formula & symmetry & case & theory & result & experiment \\
\hline
Ca$_3$CdN & Pm-3m, no. 221 & - & HSE06 & computed E$_{gap}$ 0.47 eV & - \\
Mg$_4$Rh$_2$AlSi & P-6m2, no. 187 & - & r2SCAN & Im ε$_{inter}$ at ħω = 3 eV 11; Im ε$_{inter}$ at ħω = 5 eV 5.5 & - \\
Sc6In2BO & Fm-3m & - & r2SCAN & bare conduction-electron plasma energy E$_p$ 2.21 eV; lowest bulk plasmon energy 8.10 eV; interband transition threshold 0.76 eV; solar absorptance α$_s$ (opaque) 50 %; luminous transmittance of a 10 nm thick film 18 %; absorptive part ε$_2$ of the interband dielectric function averaged from 800 to 2500 nm 15 & - \\
ZnCuSn$_2$O$_6$ & R3, no. 146 & - & r2SCAN & V/N 11.4 Å3/atom & - \\
t-zirconium oxide & - & $\mathrm{O_{i}}$ defect & DD-RSH-CAM & (+2/0) charge transition level above the VBM 2.25 eV; (+2/0) charge transition level below the CBM 4.40 eV; (0/−2) charge transition level above the VBM 3.16 eV; (0/−2) charge transition level below the CBM 3.50 eV & - \\
cubic trisodium antimonide & Fm-3m, no. 225 & (001) plane strained biaxially by +2.25% & r2SCAN & theoretical density 3.026 g/cm3; mean distance to the closest neighbouring atom 3.241 Å; minimum first-shell distance around Sb 3.241 Å; longest Sb bond length in the first coordination shell 3.241 Å; strain perpendicular to the (001) plane -2.814 % & unstrained Na3Sb (hexagonal, P63/mmc): density 2.67 g/cm³ (calculated from crystal structure) \\
α-GeTe & R3m & interstitial Ag, in the growth that favours it most & r2SCAN+rVV10 with HSE06 band edges & defect formation energy with E$_F$ halfway between the VBM and CBM 1.59 eV & - \\
Ag2GaBSe4 & I-4 & Si on Ga's site & DD-RSH-CAM & (+1/−1) charge transition level above the VBM 1.99 eV; (+1/−1) charge transition level below the CBM 0.30 eV & - \\
K$_2$Lu(CO$_3$)(PO$_4$) & P2$_1$/m, no. 11 & - & r2SCAN & average Bader charge of K 0.88 e; average Bader charge of Lu 2.27 e; average Bader charge of C 2.35 e; average Bader charge of P 3.87 e; average Bader charge of O -1.47 e & - \\
Cu7In6 & R-3m & (10-11) surface, 8.9 Å film & PBEsol & surface formation energy 0.80 J m-2 & - \\
skutterudite rhodium triantimonide & - & valence-band holes & HSE06 + SOC & absolute Seebeck coefficient S(T = 600 K) at doping level N = 1e+18 cm⁻³ 91 uV/K; absolute Seebeck coefficient S(T = 600 K) at doping level N = 1e+19 cm⁻³ 98 uV/K & - \\
CaTi$_4$N$_6$ & Cmcm, no. 63 & (130) face & r2SCAN & surface formation energy 1.28 J m-2 & - \\
CsKHgO$_2$ & I4mm, no. 107 & - & TASK & average electron effective mass 1.21 mₑ & - \\
Ag2ZnCoF6 & P21/c & - & r2SCAN+U & electric field gradient V$_{zz}$ at Co 9.40 ×10²¹ V/m²; Co quadrupolar asymmetry parameter η$_Q$ 0.11; Co NQCC (absolute value) 95.4 MHz; highest pure quadrupole resonance frequency of cobalt 20.4 MHz & - \\
Ca$_2$Mg(BO$_3$)$_2$ & C2/m, no. 12 & - & r2SCAN + SOC & electronic band gap at the r2SCAN+SOC level 5.06 eV & - \\
Ti2InN & P63/mmc & - & r2SCAN & superconducting energy gap 0.15 meV; relative spread of the superconducting gap 120 %; superconducting London penetration depth 70 nm; coherence length in the superconducting state 330 nm; γ (with electron-phonon mass enhancement) 7.3 mJ/(K² mol of formula units); D(E$_F$) including both spins 0.54 per eV per atom & - \\
SrMgB$_2$O$_5$ & P2$_1$/c, no. 14 & $\mathrm{N_{O}}$ defect, atomic position 4e: 0.28, 0.08, 0.55 & r2SCAN with HSE06 band edges & no-phonon line energy for electron trapping by the defect in charge state 0 4.11 eV; relaxation energy for electron capture in charge state 0 1.37 eV; average phonon energy for electron capture in charge state 0 104 meV; lower limit of the Huang-Rhys parameter for electron capture at q = 0 13.3; classical NMP barrier (e⁻ capture, initial charge state 0) 1.36 eV; emission peak energy for radiative electron capture in charge state 0 2.73 eV & - \\
Li$_2$Ba$_2$UO$_6$ & R-3m, no. 166 & - & r2SCAN & average Bader charge of Li 0.88 e; average Bader charge of Ba 1.60 e; average Bader charge of U 2.92 e; average Bader charge of O -1.31 e & - \\
Zn$_2$TeSe & Cm, no. 8 & $\mathrm{N_{Se}}$ defect, 2a position (0.18, 0, 0.05), optimal growth conditions for forming this defect & r2SCAN+rVV10 with HSE06 band edges & ΔE$_f$(q = 0) with the Fermi energy at the VBM 2.33 eV; ΔE$_f$(q = -1) with the Fermi energy at the VBM 2.38 eV & - \\
Sm(OH)2Cl & Pnma & - & r2SCAN & shortest O–H bond length 0.97 Å; shortest Sm–O bond length 2.38 Å; shortest H–Cl bond length 2.49 Å & - \\
Ca$_2$Sb & I4/mmm, no. 139 & - & r2SCAN+rVV10 shifted to the HSE06 gap & computed absorption onset energy minus bandgap 0.20 eV; photon energy at which the direct absorption coefficient reaches 10 μm⁻¹ 1.71 eV; absorption coefficient at 589 nm from direct transitions 24 per μm; ideal PCE at 0.5 μm absorber thickness (direct transitions only) 9.9 % & - \\
pseudocubic Si$_3$P$_4$ & P-43m, no. 215 & - & HSE06 + SOC & 600 K thermoelectric power (TEP) without doping 32 uV/K; 900 K thermoelectric power (TEP) without doping 27 uV/K & - \\
NiNaCs$_2$Cl$_6$ & P-3m1 & - & r2SCAN+U+rVV10 & V/N 27.2 Å3/atom & - \\
MgZr$_3$Al & Cmcm, no. 63 & - & r2SCAN & bulk modulus B 84 GPa & - \\